Calculations on CdGeS<sub>2</sub> (P4/mmm, no. 123) with LDA (VWN) yield a density of states within about 0.2 eV of the Fermi energy of 0.097 states/eV per atom.
Calculations on Al<sub>6</sub>YSi<sub>18</sub>O<sub>2</sub>N<sub>30</sub> (P1, no. 1) with r2SCAN yield a zz component of the Y electric-field-gradient tensor in its principal axis system of -8.78 ×10²¹ V/m² and an asymmetry parameter of the electric field gradient at Y of 0.63.
Calculations on Fe2Zn3 (I4/mmm) with r2SCAN yield a Fe-3d N(E<sub>F</sub>) per eV per Fe atom of 0.63 and a Zn-3d N(E<sub>F</sub>) per eV per Zn atom of 0.008.
Calculations on PdCoO<sub>2</sub>(0001) (R-3m) deposited on VH<sub>2</sub>(111) (Fm-3m), coincidence cell 2 with r²SCAN+rVV10 yield a W<sub>sep</sub> of 3.93 J/m^2, a minimum distance across the interface d<sub>min</sub> of 1.69 Å and a contact potential V<sub>c</sub> of -0.0875 eV.